| Crystal | Symmetry | measured | Functional | Result |
|---|---|---|---|---|
| ZrP2O6F2 | P-3m1 | - | r2SCAN+rVV10 | density ρ 3.24 g/cm³; E_compound − E_competing phases -30 meV per atom; cohesive energy 5.89 eV/atom |
| Hf3CO4 | No. 166 | - | DFT-r2SCAN | density ρ 11.19 g/cm³; E_compound − E_competing phases 150 meV per atom; cohesive energy 7.73 eV/atom |
| cadmium titanium iodide CdTiI6 | No. 146 | - | r2SCAN+D4 | density ρ 5.03 g/cm³ |
| gadolinium iridium boride GdIr3B2 | No. 191 | - | DFT-r2SCAN | density ρ 15.62 g/cm³; cohesive energy 7.03 eV/atom; Fermi-level density of states 0.14 per eV per atom |
| strontium calcium thorium sulfide SrCa2ThS4 | No. 194 | - | r2SCAN+rVV10 | density ρ 4.58 g/cm³; E_compound − E_competing phases 54 meV per atom; cohesive energy 5.46 eV/atom |
| copper iron sulfide Cu2Fe5S8 | No. 1 | - | DFT-r2SCAN | density ρ 3.82 g/cm³; cohesive energy 4.17 eV/atom |
| Ag2KPS4 | No. 121 | - | r2SCAN+rVV10 | density ρ 3.89 g/cm³; E_compound − E_competing phases -22 meV per atom; cohesive energy 3.48 eV/atom |
| rubidium copper tantalum sulfide RbCu2TaS4 | No. 40 | - | DFT-r2SCAN | density ρ 4.43 g/cm³; E_compound − E_competing phases -16 meV per atom; cohesive energy 4.57 eV/atom |
| platinum technetium fluoride PtTcF6 | No. 12 | - | DFT-r2SCAN | density ρ 5.73 g/cm³; E_compound − E_competing phases 67 meV per atom; cohesive energy 4.02 eV/atom |
| thallium thulium telluride TlTmTe2 | No. 166 | density 7.58 g/cm³ (α-NaFeO2 type, X-ray density) | r2SCAN+rVV10 | density ρ 7.81 g/cm³; E_compound − E_competing phases -51 meV per atom |
| silver strontium oxide AgSrO2 | No. 63 | - | r2SCAN+rVV10 | density ρ 6.05 g/cm³; E_compound − E_competing phases 77 meV per atom; cohesive energy 4.34 eV/atom; Fermi-level density of states 0.15 per eV per atom |
| Ir2AlSi3 | Pn-3m | - | DFT-r2SCAN | density ρ 8.88 g/cm³; cohesive energy 5.94 eV/atom; Fermi-level density of states 0.24 per eV per atom |
| Ca-Mg-Ag compound CaMg2Ag | No. 63 | - | DFT-r2SCAN | density ρ 3.31 g/cm³; E_compound − E_competing phases -7 meV per atom; cohesive energy 2.31 eV/atom; Fermi-level density of states 0.50 per eV per atom |
| rubidium lithium arsenide RbLi2As | No. 59 | - | DFT-r2SCAN | density ρ 2.89 g/cm³; E_compound − E_competing phases -14 meV per atom; cohesive energy 2.40 eV/atom |
| Mo-Mn-Rh compound Mo2MnRh3 | No. 123 | - | DFT-r2SCAN | density ρ 10.75 g/cm³; E_compound − E_competing phases 7 meV per atom; cohesive energy 5.40 eV/atom; Fermi-level density of states 0.62 per eV per atom |
| Cd2SnBi3 | Imm2 | - | DFT-r2SCAN | density ρ 7.19 g/cm³; E_compound − E_competing phases 87 meV per atom; cohesive energy 1.95 eV/atom; Fermi-level density of states 0.28 per eV per atom |